First-principles data

| crystal | symmetry | case | theory | result |
|---|---|---|---|---|
| monoclinic Ba8Au2S | C2/m | - | r2SCAN | total spin moment M_spin with spin–orbit coupling (SOC) 1.92 μB per formula unit |
| cubic VIrGe | F-43m | (1 0 0) surface plane, Ir termination above VGe | r2SCAN | electron work function 4.4 eV |
| HSbS2 | C2/m | +2.4% biaxial strain in the (010) plane, other dimensions held | BEEF-vdW | computed direct gap E_g,dir 1.642 eV |
| orthorhombic GdSi3N5 | P2_12_12_1 | - | r2SCAN | number of electrons in occupied 2p states per N atom 4.5; VBM-referenced center of mass of the occupied N 2p partial DOS -3.06 eV |
| SnBiSb2 | R-3m | - | r2SCAN+rVV10 | electric field gradient V_zz at Sb 0.88 ×10²¹ V/m²; asymmetry parameter of the electric field gradient at Sb 0.00; modulus of the antimony nuclear quadrupole coupling e²Qq/h 11.5 MHz; highest ν_NQR(Sb) 3.45 MHz |
| monolayer BiTeBr stacked on monolayer WSi2N4 | - | - | HSE06 with r2SCAN's spin-orbit shift | computed band gap of WSi2N4 2.73 eV |
| ramsdellite titania | - | temperature: 300 K | r2SCAN | 50% quantile of the κ_L-weighted phonon frequency distribution for a 100 nm grain size 107 1/cm; 90% quantile of the κ_L-weighted phonon frequency distribution for a 100 nm grain size 306 1/cm |
| Be(0001) on ZrN(100) | - | - | r2SCAN+rVV10 | work of separation (WoS) 2.33 J m-2; minimum interfacial distance 1.78 Å; contact potential difference 3.28 eV |